DFT results

PET-MAD-S 1.6 (machine-learned potential) predicts that Al5Sn in Cmmm has a cell volume V (Z = 2) of 212.6 Å³ and a volume per atom of 17.72 Å³.
r2SCAN predicts that Pt8Cu in #139 has a volume of the unit cell of 268.4 Å³ and a number of formula units Z of 2.
BLYP predicts that Ag2Hf2NbPO10 in #5 has a unit-cell volume (32 atoms) of 487.4 Å³ and a volume per atom of 15.23 Å³.
PBEsol predicts that MgGaB4 in #71 has a unit cell volume (Z = 2) of 111.8 Å³ and a volume per atom of 9.319 Å³.
r2SCAN gives TiGeO4 in Pmn21 a conventional cell volume of 118.4 Å³ and a number of formula units Z of 2.
AM05 gives CaLi2 in I4/mmm a unit-cell volume of 165.8 Å³ and a number of formula units Z of 2.
Stillinger-Weber (force field) gives Hg4STe3 in #156 a unit-cell volume of 250.2 Å³ and a number of formula units Z of 1.
PBEsol predicts that HfTaSi in #129 has a unit cell volume (Z = 2) of 104.4 Å³.
PBE gives CoPt3Si4 in #107 a unit-cell volume (16 atoms) of 223.2 Å³.
HSE06 predicts that Mn2Ni3AlS8 in #166 has a volume of the unit cell (hexagonal axes) of 740.8 Å³, a number of formula units Z of 3 and a volume per atom of 17.64 Å³.
r2SCAN predicts that La3O in #167 has a volume of the conventional unit cell (hexagonal axes) of 666.8 Å³ and a number of atoms in the cell of 24.
r2SCAN predicts that YPd3Ge2 in #12 has a volume of the unit cell of 630.7 Å³ and a number of formula units Z of 6.
PET-OMAD-S (machine-learned potential) predicts that Mg2Zn2STe3 in Cm has a conventional cell volume of 445.3 Å³ and a number of formula units Z of 2.
HSE03 gives ω-Fe in P6/mmm a cell volume V (3 atoms) of 38.96 Å³.
vdW-DF-cx predicts that tungsten mononitride (WN) in #194 has a unit cell volume (Z = 2) of 40.36 Å³.
r2SCAN predicts that Sr4RhPt in #15 has a volume of the unit cell (24 atoms) of 779.0 Å³.